Computed values

tetragonal ordered Mg0.25Cd0.75Te (space group I-42m), (001) surface plane, terminated by half a plane of Cd over 2 Te, from the bulk band edges by hybrid DFT (HSE06) -> surface electron affinity 3.74 eV
tetragonal ZnAl5 (space group P4/mmm) by DFT (r2SCAN) -> width of hyperbolic range 0.00 eV, mean interband ε2 from 800 to 2500 nm 51
Ca2Mg3Si4 (space group C2/m) by DFT (r2SCAN) -> bulk modulus 58 GPa
tetragonal Ti4WC5 (space group I4/m) by DFT (r2SCAN) -> width of the hyperbolic range of photon energy 0.00 eV, chroma C* 6, lightness L* 69.6, redness a* -1, yellowness b* -6, least plasma energy over polarisations 4.50 eV
tetragonal ordered Hg0.5Cd0.5Te (space group P-4m2), vacancy-mediated Cd self-diffusion, ion charge: 2, path: the easiest by r2SCAN+rVV10 on a learned potential's paths -> migration barrier 0.99 eV
C11H16N2O6Zn (space group P1) by r2SCAN+rVV10 shifted to the HSE06 gap -> refractive index at long wavelengths 1.66, electronic permittivity 2.75, refractive index at 589 nm 1.68, birefringence at long wavelengths 0.206, birefringence at 589 nm 0.222, Abbe number 43
monoclinic NiBSe3 (space group C2/m) by hybrid DFT (HSE06) -> electronic permittivity 15.8, refractive index 3.97, birefringence 1.580, reflectance below the gap 0.357, electronic polarisability 17.9 Å³ per formula unit
orthorhombic Ag3AsS4 (silver thioarsenate) (space group Pmn2_1), Cl_S, 4b position, fractional coordinates 0.23, 0.66, 0.58, optimal growth conditions for forming the defect by r2SCAN with HSE06 band edges -> formation energy with Fermi level at valence band top (charge +1) 0.15 eV, formation energy with Fermi level at valence band top (charge 0) 0.96 eV, formation energy with Fermi level at valence band top (charge -1) 1.83 eV